First-principles data

## CuAlTe2 (I-42d)
a model fitted to full electron-phonon transport (PBEsol, on bands fitted to HSE06's, with spin-orbit coupling) results
(S²σ)_max for holes: 21 μW/(cm K²)